Computed values

Crystal & Symmetry & Theory & Result \\
\hline
CoTiB & P-62m, #189 & r2SCAN meta-GGA & imaginary part of the dielectric constant due to interband transitions at 3 eV 24; imaginary part of the dielectric constant due to interband transitions at 5 eV 9.4 \\
Ni3Pt & Pmm2 & r2SCAN meta-GGA & imaginary part of the dielectric constant due to interband transitions at 3 eV 12; imaginary part of the dielectric constant due to interband transitions at 5 eV 5.3 \\
Zr3SiN & Cmcm, #63 & r2SCAN meta-GGA & imaginary part of the dielectric constant due to interband transitions at 3 eV 12; imaginary part of the dielectric constant due to interband transitions at 5 eV 7.7 \\
In4Ag3PtBa2 & P-4m2, #115 & r2SCAN meta-GGA & imaginary part of the dielectric constant due to interband transitions at 0.5 eV 67; imaginary part of the dielectric constant due to interband transitions at 0.75 eV 45; imaginary part of the dielectric constant due to interband transitions at 1 eV 33; imaginary part of the dielectric constant due to interband transitions at 1.25 eV 30; imaginary part of the dielectric constant due to interband transitions at 1.5 eV 22; imaginary part of the dielectric constant due to interband transitions at 2 eV 11 \\
ScMgPd2Ga2 & P-3m1 & r2SCAN meta-GGA & imaginary part of the dielectric constant due to interband transitions at 0.5 eV 49; imaginary part of the dielectric constant due to interband transitions at 0.75 eV 33; imaginary part of the dielectric constant due to interband transitions at 1 eV 18; imaginary part of the dielectric constant due to interband transitions at 1.25 eV 11; imaginary part of the dielectric constant due to interband transitions at 1.5 eV 13; imaginary part of the dielectric constant due to interband transitions at 2 eV 11 \\
Sc4RhCu3 & Pmmm & r2SCAN meta-GGA & imaginary part of the dielectric constant due to interband transitions at 3 eV 8.1; imaginary part of the dielectric constant due to interband transitions at 5 eV 9.7 \\
NiYP2 & I-4m2, #119 & r2SCAN meta-GGA & imaginary part of the dielectric constant due to interband transitions at 0.5 eV 6.6; imaginary part of the dielectric constant due to interband transitions at 0.75 eV 26; imaginary part of the dielectric constant due to interband transitions at 1 eV 23; imaginary part of the dielectric constant due to interband transitions at 1.25 eV 12; imaginary part of the dielectric constant due to interband transitions at 1.5 eV 12; imaginary part of the dielectric constant due to interband transitions at 2 eV 16 \\
Ho2Al3Si2 & C2/m & r2SCAN meta-GGA & imaginary part of the dielectric constant due to interband transitions at 3 eV 21; imaginary part of the dielectric constant due to interband transitions at 5 eV 8.9 \\
Zr4GaC2Bi & P-6m2 & r2SCAN meta-GGA & imaginary part of the dielectric constant due to interband transitions at 0.5 eV 59; imaginary part of the dielectric constant due to interband transitions at 0.75 eV 46; imaginary part of the dielectric constant due to interband transitions at 1 eV 36; imaginary part of the dielectric constant due to interband transitions at 1.25 eV 27; imaginary part of the dielectric constant due to interband transitions at 1.5 eV 20; imaginary part of the dielectric constant due to interband transitions at 2 eV 16 \\
Au5Pd6La & Immm, #71 & r2SCAN meta-GGA & imaginary part of the dielectric constant due to interband transitions at 3 eV 13; imaginary part of the dielectric constant due to interband transitions at 5 eV 6.7 \\
Ga8NiY2 & P4/mmm, #123 & r2SCAN meta-GGA & imaginary part of the dielectric constant due to interband transitions at 0.5 eV 77; imaginary part of the dielectric constant due to interband transitions at 0.75 eV 54; imaginary part of the dielectric constant due to interband transitions at 1 eV 41; imaginary part of the dielectric constant due to interband transitions at 1.25 eV 33; imaginary part of the dielectric constant due to interband transitions at 1.5 eV 31; imaginary part of the dielectric constant due to interband transitions at 2 eV 29 \\
PtNi2Sr & R-3m, #166 & r2SCAN meta-GGA & imaginary part of the dielectric constant due to interband transitions at 0.5 eV 39; imaginary part of the dielectric constant due to interband transitions at 0.75 eV 62; imaginary part of the dielectric constant due to interband transitions at 1 eV 32; imaginary part of the dielectric constant due to interband transitions at 1.25 eV 24; imaginary part of the dielectric constant due to interband transitions at 1.5 eV 16; imaginary part of the dielectric constant due to interband transitions at 2 eV 11 \\
PtAgO3 & R-3, #148 & r2SCAN meta-GGA & imaginary part of the dielectric constant due to interband transitions at 3 eV 5.9; imaginary part of the dielectric constant due to interband transitions at 5 eV 4.7 \\
Zn15Pt2Sr2 & R-3m, #166 & r2SCAN meta-GGA & imaginary part of the dielectric constant due to interband transitions at 3 eV 11; imaginary part of the dielectric constant due to interband transitions at 5 eV 5.0 \\
Zn3Ca4Ge & R-3m, #166 & r2SCAN meta-GGA & imaginary part of the dielectric constant due to interband transitions at 3 eV 7.3; imaginary part of the dielectric constant due to interband transitions at 5 eV 3.6 \\
V3NbC2As2 & P3m1, #156 & r2SCAN meta-GGA & imaginary part of the dielectric constant due to interband transitions at 0.5 eV 39; imaginary part of the dielectric constant due to interband transitions at 0.75 eV 48; imaginary part of the dielectric constant due to interband transitions at 1 eV 49; imaginary part of the dielectric constant due to interband transitions at 1.25 eV 35; imaginary part of the dielectric constant due to interband transitions at 1.5 eV 30; imaginary part of the dielectric constant due to interband transitions at 2 eV 21 \\
Al6Ga2Ag & C2/c, #15 & r2SCAN meta-GGA & imaginary part of the dielectric constant due to interband transitions at 0.5 eV 241; imaginary part of the dielectric constant due to interband transitions at 0.75 eV 155; imaginary part of the dielectric constant due to interband transitions at 1 eV 105; imaginary part of the dielectric constant due to interband transitions at 1.25 eV 80; imaginary part of the dielectric constant due to interband transitions at 1.5 eV 59; imaginary part of the dielectric constant due to interband transitions at 2 eV 31 \\
YSc3P4 & Cmmm & r2SCAN meta-GGA & imaginary part of the dielectric constant due to interband transitions at 3 eV 11; imaginary part of the dielectric constant due to interband transitions at 5 eV 8.7 \\
Pt3Nb12Ta & Pmmm, #47 & r2SCAN meta-GGA & imaginary part of the dielectric constant due to interband transitions at 3 eV 17; imaginary part of the dielectric constant due to interband transitions at 5 eV 13 \\
La2Ga2Al & P4/mbm & r2SCAN meta-GGA & imaginary part of the dielectric constant due to interband transitions at 3 eV 13; imaginary part of the dielectric constant due to interband transitions at 5 eV 7.8 \\
Mg5Au2In2 & Cmce & r2SCAN meta-GGA & imaginary part of the dielectric constant due to interband transitions at 3 eV 4.8; imaginary part of the dielectric constant due to interband transitions at 5 eV 2.0 \\
HfNi2Si & P6_3/mmc, #194 & r2SCAN meta-GGA & imaginary part of the dielectric constant due to interband transitions at 3 eV 12; imaginary part of the dielectric constant due to interband transitions at 5 eV 11 \\
Al8Ag3Sr3 & Immm, #71 & r2SCAN meta-GGA & imaginary part of the dielectric constant due to interband transitions at 0.5 eV 21; imaginary part of the dielectric constant due to interband transitions at 0.75 eV 26; imaginary part of the dielectric constant due to interband transitions at 1 eV 39; imaginary part of the dielectric constant due to interband transitions at 1.25 eV 34; imaginary part of the dielectric constant due to interband transitions at 1.5 eV 32; imaginary part of the dielectric constant due to interband transitions at 2 eV 25 \\
Ag6Mg & R-3m, #166 & r2SCAN meta-GGA & imaginary part of the dielectric constant due to interband transitions at 0.5 eV 48; imaginary part of the dielectric constant due to interband transitions at 0.75 eV 11; imaginary part of the dielectric constant due to interband transitions at 1 eV 4.4; imaginary part of the dielectric constant due to interband transitions at 1.25 eV 2.3; imaginary part of the dielectric constant due to interband transitions at 1.5 eV 1.3; imaginary part of the dielectric constant due to interband transitions at 2 eV 0.64 \\